{"formula": "Cs₂WCl₄F₂", "sg": "C2/m, no. 12", "xc": "r2SCAN+U+rVV10", "unit cell volume [Å³]": 474.8, "number of atoms in the cell": 18, "volume per atom [Å³]": 26.38}
{"formula": "PdSn₄", "sg": "Ccce, no. 68", "xc": "GGA-PBE", "unit cell volume [Å³]": 498.4, "number of atoms in the cell": 20}